First-principles data

Hf3ZrMo2N6 in P-6m2, no. 187 was studied in DFT (PBEsol) (remark: doubtful), where its intrinsic resistivity at 300 K equals 153.2 μΩ cm.
Within DFT (r2SCAN), MoAl5 in P6_322, no. 182 is found to have an intrinsic resistivity at 300 K of 12.0 μΩ cm.
CaLuZn4 in F-43m was studied in DFT (r2SCAN), where its intrinsic resistivity at 300 K equals 17.3 μΩ cm.
HfTi2O in Cmmm, no. 65 was studied in PBEsol + SOC, where its intrinsic resistivity at 300 K equals 23.0 μΩ cm.
Within DFT (PBEsol), Hf4RhAu in P4/mmm, no. 123 is found to have an intrinsic resistivity at 300 K of 26.0 μΩ cm.
Within DFT (r2SCAN), Zr4InB2Se in P-6m2, no. 187 is found to have an intrinsic resistivity at 300 K of 46.7 μΩ cm.
Within DFT (r2SCAN), LuHf3Be4Ge3Si in P-6m2, no. 187 is found to have an intrinsic resistivity at 300 K of 16.0 μΩ cm.
Within DFT (r2SCAN), Y5Ge4 in Cmce is found to have an intrinsic resistivity at 300 K of 110.0 μΩ cm.
Within DFT (PBEsol), W5NbAl2 in P-4m2 is found to have an intrinsic resistivity at 300 K of 24.0 μΩ cm.
Within DFT (PBEsol), SrSc3Zn2 in P4/mmm is found to have an intrinsic resistivity at 300 K of 76.6 μΩ cm.
Within DFT (r2SCAN), Sr6CuAg in P-31c, no. 163 is found to have an intrinsic resistivity at 300 K of 64.2 μΩ cm.
Within DFT (PBEsol), YMn6Sn6 (Y166) in P6/mmm, no. 191 is found to have an intrinsic resistivity at 300 K of 20.0 μΩ cm.
Within PBEsol + SOC, HfTa2 in P6_3/mmc, no. 194 is found to have an intrinsic resistivity at 300 K of 100.0 μΩ cm.
Within DFT (PBEsol), Nb3Ru in Fm-3m, no. 225 is found to have an intrinsic resistivity at 300 K of 8.7 μΩ cm.
Within DFT (PBEsol), face-centered cubic aluminum (-3.6% uniaxial strain along [111], other dimensions held) is found to have an intrinsic resistivity at 300 K of 2.1 μΩ cm. Experiment gives unstrained Al (Fm-3m) a resistivity of 2.8 μΩ cm (bulk value).
Within PBEsol + SOC, BaPtSb in P-6m2, no. 187 is found to have an intrinsic resistivity at 300 K of 56.0 μΩ cm.
Within DFT (r2SCAN), VNbMo6 in Amm2, no. 38 is found to have an intrinsic resistivity at 300 K of 5.3 μΩ cm.
Ti2NbMo5 in C2/m was studied in DFT (PBEsol), where its intrinsic resistivity at 300 K equals 12.0 μΩ cm.
Within DFT (r2SCAN), TiSb2 (titanium diantimonide) in I4/mcm, no. 140 is found to have an intrinsic resistivity at 300 K of 51.0 μΩ cm.
Sc3ZnO in Cmcm, no. 63 was studied in DFT (r2SCAN), where its intrinsic resistivity at 300 K equals 52.0 μΩ cm.
La4P2Br3 in P-3m1, no. 164 was studied in DFT (r2SCAN), where its intrinsic resistivity at 300 K equals 70.9 μΩ cm.
CaRh2P2 in I4/mmm, no. 139 was studied in DFT (r2SCAN), where its intrinsic resistivity at 300 K equals 63.0 μΩ cm.
Within PBEsol + SOC, YScZn2Sn2 in P6_3/mmc, no. 194 is found to have an intrinsic resistivity at 300 K of 20.0 μΩ cm.
ScTe (scandium monotelluride) in P6_3/mmc, no. 194 was studied in DFT (r2SCAN), where its intrinsic resistivity at 300 K equals 82.0 μΩ cm.